Calculated properties

DFT (PBE) gives AlCu$_{2}$GaO$_{4}$ [P$\bar{3}$m1] a cell volume of 86.38 Å³ and a number of formula units Z of 1. r2SCAN meta-GGA gives AgO$_{4}$Re [I4$_{1}$/amd] a volume of the conventional unit cell of 380.4 Å³, a number of atoms in the cell of 24 and a volume per atom of 15.85 Å³. DFT (PBE) predicts that GaAlN2 [Pmn21] has a cell volume of 89.49 Å³ and a number of atoms in the cell of 8. r2SCAN+rVV10 predicts that ε-H$_{2}$Zr [I4/mmm] has a cell volume (Z = 2) of 54.54 Å³ and a volume per atom of 9.090 Å³. r2SCAN meta-GGA predicts that Ba$_{3}$HfS$_{9}$Sn$_{2}$ [Cmmm] has a unit cell volume of 758.9 Å³ and a number of atoms in the cell of 30. r2SCAN+rVV10 gives BaBr$_{6}$Pu [R$\bar{3}$] a volume of the unit cell (hexagonal axes, 24 atoms) of 884.6 Å³. r2SCAN meta-GGA gives Ce$_{2}$S$_{5}$Sn [Pbam] a cell volume (Z = 2) of 355.7 Å³. HISS predicts that hcp Au has a volume of the unit cell of 35.25 Å³ and a number of atoms in the cell of 2. MACE-MPA-0 (machine-learned potential) gives KLaO$_{6}$Ti$_{2}$ [Fm$\bar{3}$m] a volume of the conventional unit cell of 483.5 Å³ and a number of formula units Z of 4. r2SCAN meta-GGA gives BaC$_{2}$ [C2/c] a volume of the conventional unit cell (12 atoms) of 284.4 Å³. PET-MAD-S 1.6 (machine-learned potential) gives H$_{2}$SSr$_{2}$ [P$\bar{3}$m1] a unit cell volume (Z = 1) of 105.1 Å³. HSE06+D3(BJ) predicts that 2H-S$_{2}$Ta [P6$_{3}$/mmc] has a volume of the conventional unit cell (Z = 2) of 110.1 Å³. DFT (PBEsol) gives AlGaOs [I4mm] a cell volume of 82.78 Å³ and a number of formula units Z of 2. PET-OMAD-S (machine-learned potential) predicts that ZrSnS2Se2 [Imm2] has a volume of the conventional unit cell (24 atoms) of 585.3 Å³ and a volume per atom of 24.39 Å³. DFT (PBEsol) gives AlEuGa$_{2}$Pt [Imm2] a cell volume (Z = 2) of 191.9 Å³. MACE-MPA-0+D3(BJ) (machine-learned potential) predicts that BaHfO$_{6}$Sc$_{2}$ [P4/mmm] has a cell volume V (Z = 1) of 130.3 Å³ and a volume per atom of 13.03 Å³. SevenNet-l3i5 (machine-learned potential) predicts that O$_{8}$SiTi$_{2}$Zr [Cmmm] has a unit cell volume (Z = 2) of 254.5 Å³. r2SCAN+rVV10 gives MgHg2Te3 [Cc] a conventional cell volume (Z = 4) of 822.2 Å³. PET-OMAD-S (machine-learned potential) predicts that AlIn$_{2}$N$_{6}$Sc$_{3}$ [C2/m] has a unit cell volume (24 atoms) of 268.8 Å³ and a volume per atom of 11.20 Å³. r2SCAN meta-GGA gives CPt$_{2}$W$_{2}$ [R$\bar{3}$m] a unit-cell volume (hexagonal axes, Z = 3) of 202.2 Å³ and a volume per atom of 13.48 Å³. vdW-DF-C09 gives C15 Ir$_{2}$La a conventional cell volume of 445.5 Å³, a number of formula units Z of 8 and a volume per atom of 18.56 Å³. r2SCAN meta-GGA predicts that AsPdTi$_{6}$ [Pm$\bar{3}$] has a unit-cell volume of 127.2 Å³, a number of formula units Z of 1 and a volume per atom of 15.90 Å³. r2SCAN meta-GGA gives AlHfPt$_{4}$ [I4/mmm] a volume of the conventional unit cell of 370.3 Å³, a number of atoms in the cell of 24 and a volume per atom of 15.43 Å³. DFT (PBE) predicts that As$_{3}$BIn$_{2}$ [I$\bar{4}$m2] has a cell volume (12 atoms) of 286.7 Å³.